First-principles data

orthorhombic GdScS$_3$ (121) surface (space group Pnma, #62), S termination above 2 S, from the bulk band edges | r2SCAN meta-GGA | surface ionization energy 6.19 eV
monoclinic CrI$_2$ (space group C2/m, #12) | r²SCAN+U+rVV10 (remark: without LO-TO splitting) | highest zone-center phonon frequency 234 cm⁻¹